[r²SCAN+rVV10] Ba2Ag2Se3 in C2/m: rigidity modulus = 14 GPa, Young's modulus = 38 GPa
[r²SCAN] Bi2Sb4O8Se in P-1, no. 2: formation energy per atom = -1.21 eV atom⁻¹
[r²SCAN] Zn4SeS3 in R3m, no. 160, for T = 300 K: κ_lat = 19 W/m-K, κL (isotopically pure) = 20 W/m-K, lattice thermal conductivity including grain-boundary scattering (100 nm grains) = 6.9 W/m-K, lattice contribution to the thermal diffusivity = 10 mm²/s, CV = 1.86 MJ/(m³ K), heat-capacity-weighted anharmonic linewidth-to-frequency ratio in percent = 1.7
[r²SCAN+rVV10] hexagonal Ru(10-11) on cubic ZnS(110): shortest interfacial contact distance = 2.25 angstrom, dipole-induced potential shift at the interface = 0.74 eV